With r2SCAN, we obtain for ordered Mg$_{0.75}$Hg$_{0.25}$ (P6$_{3}$/mmc) a formation energy relative to the convex hull of 28 meV/atom, an E$_{coh}$ per atom of 1.55 eV per atom, an electronic DOS g(E$_{F}$) of 0.26 per eV per atom, a γ$_{bare}$ of 0.61 mJ/(mol K²), a density of 5.25 g/cm³ and a formation energy per atom including spin-orbit coupling of -0.191 eV per atom. In the lab, Mg3Hg (phase not stated) shows a formation enthalpy of -84.5 kJ/mol (298 K, Knudsen effusion mass spectrometry).
With r2SCAN, we obtain for FeAl5 (Pmma) a formation energy relative to the convex hull of 84 meV/atom, an E$_{coh}$ per atom of 3.84 eV per atom, an electronic DOS g(E$_{F}$) of 0.31 per eV per atom, a γ$_{bare}$ of 4.44 mJ/(mol K²) and a density of 3.51 g/cm³.
Calculations on TaNb$_{3}$Mo (P-1) with r2SCAN yield a formation energy relative to the convex hull of 16 meV/atom, an E$_{coh}$ per atom of 6.64 eV per atom, an electronic DOS g(E$_{F}$) of 1.11 per eV per atom, a γ$_{bare}$ of 13.10 mJ/(mol K²), a density of 10.55 g/cm³ and a formation energy per atom including spin-orbit coupling of -0.067 eV per atom.
With PBEsol+DMFT, we obtain for Ti$_{3}$Au$_{4}$ (I4/mmm) a γ of 18.816 mJ/(mol K²).